First-principles data

crystal & symmetry & case & method & electronic heat capacity coefficient γ [mJ/(mol K²)] \\
\hline
BaSrCo$_4$P$_8$ & P4/mmm & +3% (001) biaxial strain, out-of-plane dimension fixed & PBEsol+DMFT & 30.77 \\
WTi$_2$Si$_6$ & C222 & - & PBEsol+DMFT & 6.183 \\
VPt$_2$SSe$_5$ & Cm & - & PBEsol+DMFT & 61.659 \\
TaRu$_5$Si$_4$ & P4/mmm & biaxially strained by -1.5% in the (110) plane & PBEsol+DMFT & 8.53 \\